Calculated properties

MACE-MPA-0 (machine-learned potential) gives Co<sub>4</sub>Rh<sub>5</sub>Zn in No. 123 a unit cell volume (Z = 1) of 131.0 Å³.

r2SCAN+rVV10 predicts that CH<sub>3</sub>N<sub>5</sub> in No. 19 has a unit cell volume of 313.9 Å³ and a number of formula units Z of 4.

r²SCAN predicts that Mo<sub>2</sub>Rh<sub>3</sub>Ir<sub>3</sub> in No. 6 has a unit cell volume of 113.5 Å³ and a number of formula units Z of 1.

EAM (force field) predicts that Ti<sub>3</sub>Mo<sub>5</sub> in No. 65 has a unit cell volume of 259.1 Å³, a number of atoms in the cell of 16 and a volume per atom of 16.20 Å³.